crystal & space group & method & unit cell volume (Z = 4) [Å³] \\
\hline
Pt2GeBi & Pbcm & GGA-PBEsol & 312.5 \\